Simulation summary

With r²SCAN+rVV10, we obtain for the (211) surface of Pr2Sn2O7 (space group Fd-3m) (remark: a learned potential puts a cut that couldn't be used 0.40 J/m² lower; 4f levels left out) a surface χ (semilocal DFT) of 2.82 eV and a VBM depth below vacuum (semi-local functional) of 6.34 eV. With r²SCAN+rVV10, we obtain for the (010) surface of Cd3Te2Se (space group Cc) a surface χ (semilocal DFT) of 4.59 eV and a VBM depth below vacuum (semi-local functional) of 5.64 eV.